First-principles data

formula & space group & theory & remark & volume of the conventional unit cell [Å³] & number of atoms in the cell \\
\hline
MoS2 (molybdenum disulphide) & P-6m2 & GFN1-xTB (tight binding) & doubtful: it relaxed to a cell whose proportions differ from the given one's by over 8% & 57.18 & 3 \\